## La3BiO6 (space group I213)
HSE results
theoretical minimum vertical gap between the valence and conduction bands: 3.88 eV
bandgap calculated with spin–orbit coupling (SOC): 3.57 eV

## lanthanum nickel zinc silicide (La2Ni4ZnSi3) (space group P-4m2)
r²SCAN results
optical absorption per unit volume of a small spherical particle in water between 400 and 700 nm: 20 μm²/μm³
optical absorption per unit volume of a small spherical particle in water between 700 and 1350 nm: 7.1 μm²/μm³